Computed values

hexagonal LiO [P63/mmc], +1.6% biaxial strain in the (0001) plane
functional: GGA-PBEsol
lowest optical-branch frequency at the BZ center (negative for an imaginary mode): 132.4 1/cm
average lattice thermal conductivity at 300 K: 4.493 W/mK
κL perpendicular to c at 300 K: 4.824 W/mK
average lattice thermal conductivity of the isotopically pure crystal at 300 K: 4.525 W/mK